Crystal, Symmetry, Theory, Remark, Mixing energy relative to BaGe7P12 and BaGe7As12 in the R-3 structure [meV per atom]
BaGe7As6P6, "P-1, #2", SCAN+rVV10, doubtful: it includes the strain energy of another functional's geometry, 13.71